DFT (LDA) predicts that GaS (gallium(II) sulfide) in R-3m has a unit cell volume (hexagonal axes) of 250.5 Å³, a number of formula units Z of 6 and a volume per atom of 20.88 Å³.
DFT (LDA) predicts that NiMoSi2 in P4/nmm has a volume of the conventional unit cell of 101.0 Å³ and a number of formula units Z of 2.
DFT-r2SCAN predicts that FePt2Ga in I4/mmm has a unit-cell volume (Z = 2) of 114.1 Å³.
PBE+U predicts that V3Cu2La2O10 in I4/mmm has a unit cell volume (34 atoms) of 401.2 Å³.
DFT (LDA) predicts that Ga3ScN4 in P-43m has a cell volume V of 94.11 Å³ and a number of formula units Z of 1.
DFT-r2SCAN gives MgCd2HgSe4 in P3m1 a cell volume V (8 atoms) of 227.2 Å³ and a volume per atom of 28.40 Å³.
r²SCAN+D3(BJ)-ATM predicts that Zn3BeS4 in P-43m has a unit cell volume (Z = 1) of 143.9 Å³.
SevenNet-0 (machine-learned potential) gives inverse Heusler CoFe2Ge a unit cell volume (Z = 4) of 188.1 Å³.
r²SCAN+D3(BJ) gives Cu2O3 in Fdd2 (remark: doubtful: it relaxed to a cell whose proportions differ from the given one's by over 8%) a unit cell volume (Z = 8) of 385.1 Å³.
DFT (LDA) predicts that Sn2CuO3 in Cmm2 has a conventional cell volume (Z = 4) of 380.9 Å³.
DFT (LDA) gives Ti2CAs in P63/mmc a volume of the unit cell (8 atoms) of 100.8 Å³.
DFT (LDA) gives TiCl4 (titanium tetrachloride) in P2_1/c a unit cell volume of 517.2 Å³ and a number of formula units Z of 4.
DFT-r2SCAN gives Sn8NiY4 in Pmm2 a unit-cell volume (Z = 1) of 325.1 Å³.
DFT-PBE gives In2BPSb2 in I-4m2 a unit cell volume of 318.3 Å³ and a number of atoms in the cell of 12.
DFT-r2SCAN predicts that Nb4Ta2HfN7 in Cm has a unit cell volume of 309.6 Å³ and a number of formula units Z of 2.
DFT-PBEsol gives Nb3HfO8 in R-3m a volume of the unit cell (hexagonal axes) of 367.1 Å³ and a number of atoms in the cell of 36.
DFT-r2SCAN gives V4InAlC2 in P-6m2 a conventional cell volume of 100.4 Å³ and a number of formula units Z of 1.
r²SCAN+rVV10 gives V2W2STe7 in P3m1 a unit cell volume of 297.6 Å³ and a number of formula units Z of 1.
HISS gives NiZn2Al6 in P-62m a unit cell volume (Z = 1) of 135.8 Å³.
DFT-HSE06 predicts that Cd3LiKO4 in Cm has a unit cell volume (Z = 2) of 273.1 Å³.
DFT-r2SCAN predicts that TiHf2Ba3S9 in P6_3/mmc has a cell volume (Z = 2) of 729.3 Å³.
DFT-HSE06 gives Au3Nb in P4/nmm a unit-cell volume (8 atoms) of 141.6 Å³ and a volume per atom of 17.70 Å³.
revPBE+D3 gives V2NaO4 in C2/c a conventional cell volume (Z = 4) of 316.1 Å³.
DFT-r2SCAN gives Nb2Hf2Ge3 in C2/m a volume of the unit cell (Z = 2) of 253.7 Å³.
DFT-r2SCAN gives LuN in Fm-3m a conventional cell volume of 106.3 Å³ and a number of formula units Z of 4.
DFT-r2SCAN predicts that Pd2Te in P6_3/mmc has a conventional cell volume of 117.0 Å³ and a number of atoms in the cell of 6.
DFT-r2SCAN gives Li2NaAsBr6 in R-3 a unit cell volume (hexagonal axes) of 811.2 Å³ and a number of atoms in the cell of 30.
LDA+SOC predicts that Al2TeSe in P-6m2 has a cell volume V of 214.5 Å³ and a number of formula units Z of 2.
DFT-PBEsol gives Al3NbCN3 in P3m1 a unit-cell volume of 75.29 Å³ and a number of formula units Z of 1.
PBE+D3 predicts that GaLiSeS in Cm has a volume of the conventional unit cell (16 atoms) of 341.9 Å³.
r²SCAN+U+rVV10 predicts that CrCo3O8 in C2/m has a volume of the conventional unit cell (Z = 2) of 241.9 Å³.
WC gives quartz (silica) in P3_221 a unit cell volume of 116.6 Å³, a number of formula units Z of 3 and a volume per atom of 12.95 Å³.